Ba$_2$CuScO$_4$ (barium copper scandium oxide) (space group P4/mmm), hole-type charge carriers by HSE06 + spin-orbit coupling → Seebeck coefficient at 900 K (doping 1e+18 per cm³) 855 μV/K, Seebeck coefficient at 900 K (doping 1e+19 per cm³) 657 μV/K, Seebeck coefficient at 900 K (doping 1e+20 per cm³) 459 μV/K, Seebeck coefficient at 900 K (doping 1e+21 per cm³) 264 μV/K
Cu$_4$SiP$_8$ (space group I4$_1$/a), hole-type charge carriers by HSE06 + spin-orbit coupling → Seebeck coefficient at 900 K (doping 1e+18 per cm³) 733 μV/K, Seebeck coefficient at 900 K (doping 1e+19 per cm³) 535 μV/K, Seebeck coefficient at 900 K (doping 1e+20 per cm³) 337 μV/K, Seebeck coefficient at 900 K (doping 1e+21 per cm³) 146 μV/K
cubic BAs, conduction-band electrons by HSE06 + spin-orbit coupling → Seebeck coefficient at 900 K (doping 1e+18 per cm³) -660 μV/K, Seebeck coefficient at 900 K (doping 1e+19 per cm³) -462 μV/K, Seebeck coefficient at 900 K (doping 1e+20 per cm³) -269 μV/K, Seebeck coefficient at 900 K (doping 1e+21 per cm³) -112 μV/K
Ba$_2$AlSbO$_6$ (space group Fm-3m), hole-type charge carriers by r²SCAN + spin-orbit coupling → Seebeck coefficient at 900 K (doping 1e+18 per cm³) 841 μV/K, Seebeck coefficient at 900 K (doping 1e+19 per cm³) 643 μV/K, Seebeck coefficient at 900 K (doping 1e+20 per cm³) 445 μV/K, Seebeck coefficient at 900 K (doping 1e+21 per cm³) 248 μV/K
NaZr2(PO4)3 (space group R-3c), electrons by r²SCAN + spin-orbit coupling (remark: The electrons are so heavy that they may hop rather than move in bands, which the calculation assumes) → Seebeck coefficient at 900 K (doping 1e+18 per cm³) -814 μV/K, Seebeck coefficient at 900 K (doping 1e+19 per cm³) -616 μV/K, Seebeck coefficient at 900 K (doping 1e+20 per cm³) -417 μV/K, Seebeck coefficient at 900 K (doping 1e+21 per cm³) -222 μV/K
CaMgSn intermetallic (space group Pnma), conduction-band electrons by HSE06 + spin-orbit coupling → Seebeck coefficient at 900 K (doping 1e+18 per cm³) -45 μV/K, Seebeck coefficient at 900 K (doping 1e+19 per cm³) -50 μV/K, Seebeck coefficient at 900 K (doping 1e+20 per cm³) -95 μV/K, Seebeck coefficient at 900 K (doping 1e+21 per cm³) -106 μV/K
cuprite-type Ag$_2$O, conduction-band electrons by HSE06 + spin-orbit coupling → Seebeck coefficient at 900 K (doping 1e+18 per cm³) -538 μV/K, Seebeck coefficient at 900 K (doping 1e+19 per cm³) -356 μV/K, Seebeck coefficient at 900 K (doping 1e+20 per cm³) -171 μV/K
Ag$_2$Al$_2$Se$_3$S (space group C2), hole-type charge carriers by HSE06 + spin-orbit coupling → Seebeck coefficient at 900 K (doping 1e+18 per cm³) 783 μV/K, Seebeck coefficient at 900 K (doping 1e+19 per cm³) 584 μV/K, Seebeck coefficient at 900 K (doping 1e+20 per cm³) 387 μV/K, Seebeck coefficient at 900 K (doping 1e+21 per cm³) 194 μV/K
GeTa$_2$O$_6$ (space group Cc), hole-type charge carriers by r²SCAN + spin-orbit coupling → Seebeck coefficient at 900 K (doping 1e+18 per cm³) 757 μV/K, Seebeck coefficient at 900 K (doping 1e+19 per cm³) 558 μV/K, Seebeck coefficient at 900 K (doping 1e+20 per cm³) 360 μV/K, Seebeck coefficient at 900 K (doping 1e+21 per cm³) 165 μV/K
AgScSe$_2$ (silver scandium selenide) (space group P-3m1), conduction-band electrons by r²SCAN + spin-orbit coupling (remark: The undoped crystal's own electrons and holes change the coefficient by 10 μV/K or more up to 10¹⁸ per cm³ at 900 K, and the second set's often at heavier doping and lower temperature too. Those values hang on the gap, and on giving electrons and holes the same relaxation time. r2SCAN usually makes a gap too narrow. HSE06 gives these bands a gap of 1.38 eV) → Seebeck coefficient at 900 K (doping 1e+18 per cm³) -383 μV/K, Seebeck coefficient at 900 K (doping 1e+19 per cm³) -519 μV/K, Seebeck coefficient at 900 K (doping 1e+20 per cm³) -330 μV/K, Seebeck coefficient at 900 K (doping 1e+21 per cm³) -158 μV/K
BaAg$_2$TiF$_8$ (barium silver titanium fluoride) (space group P2/m), hole-type charge carriers by HSE06 + spin-orbit coupling (remark: The holes are so heavy that they may hop rather than move in bands, which the calculation assumes) → Seebeck coefficient at 900 K (doping 1e+18 per cm³) 798 μV/K, Seebeck coefficient at 900 K (doping 1e+19 per cm³) 600 μV/K, Seebeck coefficient at 900 K (doping 1e+20 per cm³) 400 μV/K, Seebeck coefficient at 900 K (doping 1e+21 per cm³) 195 μV/K
Na5Zr2F13 (space group C2/m), holes by r²SCAN + spin-orbit coupling (remark: The holes are so heavy that they may hop rather than move in bands, which the calculation assumes) → Seebeck coefficient at 900 K (doping 1e+18 per cm³) 856 μV/K, Seebeck coefficient at 900 K (doping 1e+19 per cm³) 658 μV/K, Seebeck coefficient at 900 K (doping 1e+20 per cm³) 459 μV/K, Seebeck coefficient at 900 K (doping 1e+21 per cm³) 260 μV/K
InAsTe$_3$ (space group P2$_1$/m), conduction-band electrons by HSE06 + spin-orbit coupling → Seebeck coefficient at 900 K (doping 1e+18 per cm³) -91 μV/K, Seebeck coefficient at 900 K (doping 1e+19 per cm³) -104 μV/K, Seebeck coefficient at 900 K (doping 1e+20 per cm³) -141 μV/K
BiTeSe$_3$ (space group P2$_1$/m), conduction-band electrons by HSE06 + spin-orbit coupling → Seebeck coefficient at 900 K (doping 1e+18 per cm³) -3 μV/K, Seebeck coefficient at 900 K (doping 1e+19 per cm³) -3 μV/K, Seebeck coefficient at 900 K (doping 1e+20 per cm³) -3 μV/K, Seebeck coefficient at 900 K (doping 1e+21 per cm³) -4 μV/K
SrMg$_2$Ga$_2$N$_4$ (strontium magnesium gallium nitride) (space group Cm), hole-type charge carriers by HSE06 + spin-orbit coupling → Seebeck coefficient at 900 K (doping 1e+18 per cm³) 850 μV/K, Seebeck coefficient at 900 K (doping 1e+19 per cm³) 652 μV/K, Seebeck coefficient at 900 K (doping 1e+20 per cm³) 454 μV/K, Seebeck coefficient at 900 K (doping 1e+21 per cm³) 258 μV/K
BiPd$_2$O$_4$ (bismuth palladium oxide) (space group P-1), hole-type charge carriers by HSE06 + spin-orbit coupling → Seebeck coefficient at 900 K (doping 1e+18 per cm³) 142 μV/K, Seebeck coefficient at 900 K (doping 1e+19 per cm³) 191 μV/K, Seebeck coefficient at 900 K (doping 1e+20 per cm³) 315 μV/K, Seebeck coefficient at 900 K (doping 1e+21 per cm³) 147 μV/K
Ba$_2$TeF$_2$ (space group I4/mmm), conduction-band electrons by r²SCAN + spin-orbit coupling → Seebeck coefficient at 900 K (doping 1e+18 per cm³) -611 μV/K, Seebeck coefficient at 900 K (doping 1e+19 per cm³) -414 μV/K, Seebeck coefficient at 900 K (doping 1e+20 per cm³) -226 μV/K, Seebeck coefficient at 900 K (doping 1e+21 per cm³) -93 μV/K
Bi$_3$ScSe$_6$ (bismuth scandium selenide) (space group P2$_1$/m), hole-type charge carriers by HSE06 + spin-orbit coupling → Seebeck coefficient at 900 K (doping 1e+18 per cm³) -82 μV/K, Seebeck coefficient at 900 K (doping 1e+19 per cm³) 257 μV/K, Seebeck coefficient at 900 K (doping 1e+20 per cm³) 236 μV/K, Seebeck coefficient at 900 K (doping 1e+21 per cm³) 100 μV/K
Na2Mg(SO3)2·2H2O (space group P-1), electrons by r²SCAN + spin-orbit coupling → Seebeck coefficient at 900 K (doping 1e+18 per cm³) -720 μV/K, Seebeck coefficient at 900 K (doping 1e+19 per cm³) -522 μV/K, Seebeck coefficient at 900 K (doping 1e+20 per cm³) -327 μV/K, Seebeck coefficient at 900 K (doping 1e+21 per cm³) -149 μV/K
Ta2Ni3S8 (space group Pbam), holes by r²SCAN + spin-orbit coupling (remark: The undoped crystal's own electrons and holes change the coefficient by 10 μV/K or more up to 10¹⁹ per cm³ at 600 K and up to 10²⁰ at 900 K, and the second set's often at heavier doping and lower temperature too. Those values, of which some even have their sign reversed, hang on the gap, and on giving electrons and holes the same relaxation time. r2SCAN usually makes a gap too narrow) → Seebeck coefficient at 900 K (doping 1e+18 per cm³) -318 μV/K, Seebeck coefficient at 900 K (doping 1e+19 per cm³) -130 μV/K, Seebeck coefficient at 900 K (doping 1e+20 per cm³) 359 μV/K, Seebeck coefficient at 900 K (doping 1e+21 per cm³) 204 μV/K
WO$_2$Cl$_2$ (space group Pmc2$_1$), hole-type charge carriers by r²SCAN + spin-orbit coupling → Seebeck coefficient at 900 K (doping 1e+18 per cm³) 874 μV/K, Seebeck coefficient at 900 K (doping 1e+19 per cm³) 675 μV/K, Seebeck coefficient at 900 K (doping 1e+20 per cm³) 477 μV/K, Seebeck coefficient at 900 K (doping 1e+21 per cm³) 280 μV/K
SrPtGeO5 (space group C2/c), holes by r²SCAN + spin-orbit coupling (remark: The undoped crystal's own electrons and holes change the coefficient by 10 μV/K or more up to 10¹⁹ per cm³ at 600 K and up to 10²⁰ at 900 K, and the second set's often at heavier doping and lower temperature too. Those values, of which some even have their sign reversed, hang on the gap, and on giving electrons and holes the same relaxation time. r2SCAN usually makes a gap too narrow. HSE06 gives these bands a gap of 1.90 eV) → Seebeck coefficient at 900 K (doping 1e+18 per cm³) -60 μV/K, Seebeck coefficient at 900 K (doping 1e+19 per cm³) 118 μV/K, Seebeck coefficient at 900 K (doping 1e+20 per cm³) 374 μV/K, Seebeck coefficient at 900 K (doping 1e+21 per cm³) 191 μV/K
DyCuPb intermetallic (space group P6$_3$mc), conduction-band electrons by r²SCAN + spin-orbit coupling (remark: The undoped crystal's own electrons and holes change the coefficient by 10 μV/K or more up to 10²¹ per cm³ at 300 K, up to 10²¹ at 600 K and up to 10²¹ at 900 K, and the second set's often at heavier doping and lower temperature too. Those values hang on the overlap, and on giving electrons and holes the same relaxation time. r2SCAN can close a real gap. In the DFT code and without spin-orbit coupling, HSE06 gives these bands no gap) → Seebeck coefficient at 900 K (doping 1e+18 per cm³) -34 μV/K, Seebeck coefficient at 900 K (doping 1e+19 per cm³) -34 μV/K, Seebeck coefficient at 900 K (doping 1e+20 per cm³) -36 μV/K, Seebeck coefficient at 900 K (doping 1e+21 per cm³) -41 μV/K
ScPSe$_4$ (space group P-1), hole-type charge carriers by HSE06 + spin-orbit coupling → Seebeck coefficient at 900 K (doping 1e+18 per cm³) 718 μV/K, Seebeck coefficient at 900 K (doping 1e+19 per cm³) 519 μV/K, Seebeck coefficient at 900 K (doping 1e+20 per cm³) 322 μV/K, Seebeck coefficient at 900 K (doping 1e+21 per cm³) 132 μV/K